Within r²SCAN+rVV10, harmonic, at constant volume, PtSrAs (P6$_{3}$/mmc) is found to have a molar heat capacity at constant volume at 298 K (harmonic, r²SCAN) of 72.3 J/(mol K).
Within PBEsol+DMFT, GdNi2P2 (I4/mmm) (+0.8% uniaxial strain along [100]) is found to have a Sommerfeld constant of 4.400 mJ/(mol K²).
Within r2SCAN, SrAuGa (P63/mmc) is found to have an energy above the hull (EAH) of 27 meV atom⁻¹, an energy of cohesion of 3.38 eV/atom, a D(E$_{F}$) of 0.56 per eV per atom, a Sommerfeld parameter γ from the bare DOS at E$_{F}$ of 3.99 mJ/(mol K²), a volumetric mass density of 7.77 g/cm^3 and a ΔE$_{f}$ with SOC of -0.714 eV/atom.
AuSn in which lead replaces 5 of 10 tin atoms was studied in r2SCAN, where its (V$_{compound}$ − V$_{elements}$)/V$_{elements}$ equals 3.21 %, its enthalpy of formation equals -0.150 eV/atom and its energy above the convex hull of competing phases equals -0.018 eV/atom.